Computed values

Ba3FeO5 (Fmmm) / r²SCAN / Curie–Weiss θ -8.3 K
Y₃Co₄Al₄ (I4̄3m, No. 217) / r²SCAN (remark: With all its spins parallel, the crystal lies 9.0 meV per spin above this order in r2SCAN, which is far less than in the model. So its spins don't follow the model, and none of these values can be relied on) / Curie–Weiss θ -174 K
Tl2MnGeTe4 (I-42m) / r²SCAN+rVV10 / Curie–Weiss θ -130 K
MnGaF₅ (C2/c, No. 15) / r²SCAN+U / Curie–Weiss θ -15 K
Na₂TlCrBr₆ (R3, No. 146) / r²SCAN+U+rVV10 / Curie–Weiss θ -0.19 K
Rb₄Fe₂S₅ (P1̄, No. 2) / r²SCAN / Curie–Weiss θ -1290 K
MgMn₂Ge₄O₁₂ (C2, No. 5) / r²SCAN+U / Curie–Weiss θ 12 K
NbVS₂ (Pnma, No. 62) / r²SCAN (remark: The state that began with all its spins parallel has lost its moments, and lies 65 meV per spin above this order in r2SCAN, which is far less than parallel spins do in the model. So its spins don't follow the model, and none of these values can be relied on) / Curie–Weiss θ -1230 K
spinel cobalt(II) chromite (Fd3̄m, No. 227) / r²SCAN / Curie–Weiss θ -366 K [lab value: Curie-Weiss temperature = -650 K (spinel)]
beta-lithium vanadyl arsenate / r²SCAN+U / Curie–Weiss θ -8.8 K
MnAsO₄·H₂O (C2/c, No. 15) / r²SCAN+U / Curie–Weiss θ -11 K
CoRu2Ga3 (P4/mmm) / r²SCAN / Curie–Weiss θ -128 K